Calculated properties

TM run on cubic GaMgSc (F-43m), (110) surface, 6.8 Å film finished: E_vac − EF = 3.97 eV
r²SCAN+rVV10 run on monoclinic Ag2InSSe2 (Cc) finished: formation energy = -0.30 eV atom⁻¹
r2SCAN run on YCu2 (Imma), (011) surface, ending in YCu over Cu finished: change in distance of the outermost Cu atoms from the slab midplane on relaxation = -0.28 Å, change in distance of the outermost Y atoms from the slab midplane on relaxation = -0.06 Å
HSE06 run on orthorhombic Cs3Se4Ta (Pnma) finished: calculated bandgap = 3.31 eV
BEEF-vdW run on tetragonal BiGd2O2 (I4/mmm), +1.5% shear strain between [100] and [001] finished: average DOS within approximately ±0.2 eV of the Fermi level = 0.145 states/eV per atom, spin polarization near the Fermi level = -13.75 %, highest spin magnetic moment among all atomic sites = 6.743 μ_B
HSE06 run on monoclinic Ba2CeO6Ta (C2/m) finished: calculated bandgap = 2.53 eV
r2SCAN run on ZrTiZnN (Cmcm) finished: Re εr at 633 nm wavelength = 1.7, ε″(633 nm) = 24
r2SCAN run on orthorhombic GaOSc4 (Cmcm) finished: volume-normalised absorption cross-section of a small spherical particle in water over 400–700 nm = 17 μm²/μm³, volume-normalised absorption cross-section of a small spherical particle in water over 700–1350 nm = 5.5 μm²/μm³